Calculations on YInN₂ in P4/mmm with PBEsol yield a volume of the conventional unit cell of 54.29 Å³ and a number of formula units Z of 1.

With SevenNet-0 (machine-learned potential), we obtain for AgHI₂ in I4/mcm a volume of the conventional unit cell (Z = 4) of 446.9 Å³.

With PBEsol, we obtain for ordered Cd₀.₃₇₅Hg₀.₁₂₅Zn₀.₅Te in R3m a volume of the conventional unit cell (hexagonal axes, 48 atoms) of 1491 Å³.

Calculations on Tl3InCl4 in R3m with r2SCAN+rVV10 yield a volume of the conventional unit cell (hexagonal axes) of 712.8 Å³ and a number of formula units Z of 3.

Calculations on TiO(SeO₃) in P2₁/c with r2SCAN+rVV10 yield a volume of the conventional unit cell (24 atoms) of 330.0 Å³ and a volume per atom of 13.75 Å³.

With r2SCAN, we obtain for Cu₂Be in I4/mmm a volume of the conventional unit cell (6 atoms) of 60.96 Å³.

With PBE+U, we obtain for Eu2Ru6Co9Ga2 in R-3m a volume of the conventional unit cell (hexagonal axes, Z = 3) of 817.4 Å³ and a volume per atom of 14.34 Å³.

With PBE+D3(BJ), we obtain for Cu2Cd5 in P63/mmc a volume of the conventional unit cell (Z = 4) of 503.1 Å³.

Calculations on Fe₇(AsO₄)₆ in P1̄ with r2SCAN+U yield a volume of the conventional unit cell (37 atoms) of 454.0 Å³ and a volume per atom of 12.27 Å³.

Calculations on BaCl₄ in I4₁/amd with r2SCAN+rVV10 yield a volume of the conventional unit cell of 525.6 Å³ and a number of atoms in the cell of 20.

With PET-OMat-S (machine-learned potential), we obtain for InF₃ (indium trifluoride) in R3̄c a volume of the conventional unit cell (hexagonal axes) of 388.3 Å³, a number of formula units Z of 6 and a volume per atom of 16.18 Å³.

Calculations on Pd₄CuSi₃ in P4/mmm with PET-MAD-S 1.6 (machine-learned potential) yield a volume of the conventional unit cell of 109.3 Å³, a number of atoms in the cell of 8 and a volume per atom of 13.67 Å³.

With rSCAN, we obtain for B₂Al₃P₂As₃ in R3m a volume of the conventional unit cell (hexagonal axes) of 546.2 Å³ and a number of atoms in the cell of 30.

With r2SCAN+rVV10, we obtain for C₇H₆ClNO₅ in P1̄ a volume of the conventional unit cell (40 atoms) of 408.4 Å³.

Calculations on Li3CuCl4 in R3m with PBEsol yield a volume of the conventional unit cell (hexagonal axes, Z = 3) of 470.3 Å³ and a volume per atom of 19.60 Å³.

Calculations on Sc2Zr3Pt3 in P63/mcm with PBEsol yield a volume of the conventional unit cell (16 atoms) of 304.0 Å³.

With HSE06, we obtain for Sm₃TmO₆ in R3̄ a volume of the conventional unit cell (hexagonal axes) of 941.4 Å³ and a number of atoms in the cell of 60.

With PET-MAD-S 1.6 (machine-learned potential), we obtain for FrRbK₂BrCl₃ in Pm a volume of the conventional unit cell (Z = 1) of 299.8 Å³.

With r2SCAN+rVV10, we obtain for La₆SiSe₃S₂ in C2/m a volume of the conventional unit cell of 662.6 Å³, a number of formula units Z of 2 and a volume per atom of 27.61 Å³.

Calculations on PdSbAs in Pmn2₁ with MS1 yield a volume of the conventional unit cell of 125.2 Å³ and a number of atoms in the cell of 6.

With r2SCAN, we obtain for CrCoRuSi in F4̄3m a volume of the conventional unit cell (Z = 4) of 191.0 Å³.

With PBEsol, we obtain for LaPt₂Ge₂ in I4/mmm a volume of the conventional unit cell (10 atoms) of 192.0 Å³.

With HSE06, we obtain for CeSn₇O₁₆ in Fmmm a volume of the conventional unit cell of 1196 Å³ and a number of atoms in the cell of 96.

Calculations on NaCuIn₂Se₄ in Fmm2 with r2SCAN yield a volume of the conventional unit cell (32 atoms) of 871.5 Å³.